Q: What does r2SCAN give for Ni3Pd2Ga8 (Cmmm)?
A: The reflectance at 450 nm is 50 %, the reflectance at 550 nm is 52 %, the reflectance at 633 nm is 58 % and the reflectance at 650 nm is 61 %.

Q: What does r2SCAN give for Zr4NiGe (I422, no. 97)?
A: The reflectance at 450 nm is 53 %, the reflectance at 550 nm is 51 %, the reflectance at 633 nm is 58 % and the reflectance at 650 nm is 60 %.

Task: estimate the r2SCAN result for GdPaMn4Si4 (P4/mmm, no. 123).
Answer: reflectance at 450 nm 45 %, reflectance at 550 nm 50 %, reflectance at 633 nm 48 % and reflectance at 650 nm 48 %

Task: estimate the r2SCAN result for TmPdGa (Pnma, no. 62).
Answer: reflectance at 450 nm 42 %, reflectance at 550 nm 55 %, reflectance at 633 nm 62 % and reflectance at 650 nm 61 %

Q: What does r2SCAN give for MgPd6Pt5 (Cmmm)?
A: The reflectance at 450 nm is 64 %, the reflectance at 550 nm is 71 %, the reflectance at 633 nm is 75 % and the reflectance at 650 nm is 76 %.

Q: What does r²SCAN+rVV10 give for Sc3ZrSb4 (Cmmm, no. 65)?
A: The reflectance at 450 nm is 43 %, the reflectance at 550 nm is 45 %, the reflectance at 633 nm is 44 % and the reflectance at 650 nm is 43 %.

Task: estimate the r2SCAN result for Ag4S2F (Cmcm, no. 63).
Answer: reflectance at 450 nm 23 %, reflectance at 550 nm 17 %, reflectance at 633 nm 14 % and reflectance at 650 nm 18 %

Q: What does r2SCAN give for YMgRh4 (F-43m)?
A: The reflectance at 450 nm is 66 %, the reflectance at 550 nm is 65 %, the reflectance at 633 nm is 68 % and the reflectance at 650 nm is 68 %.

Q: What does r2SCAN give for ordered Ba0.5Sr0.5Zn5 (Pmmm, no. 47)?
A: The reflectance at 450 nm is 70 %, the reflectance at 550 nm is 67 %, the reflectance at 633 nm is 62 % and the reflectance at 650 nm is 62 %.

Q: What does r2SCAN give for CaAuZn2 (Cmcm)?
A: The reflectance at 450 nm is 72 %, the reflectance at 550 nm is 76 %, the reflectance at 633 nm is 75 % and the reflectance at 650 nm is 75 %.

Task: estimate the r2SCAN result for MoFeRh2 (I4/mmm, no. 139).
Answer: reflectance at 450 nm 65 %, reflectance at 550 nm 62 %, reflectance at 633 nm 64 % and reflectance at 650 nm 64 %

Task: estimate the r2SCAN result for YNi3Sn2 (P-62m).
Answer: reflectance at 450 nm 42 %, reflectance at 550 nm 46 %, reflectance at 633 nm 51 % and reflectance at 650 nm 51 %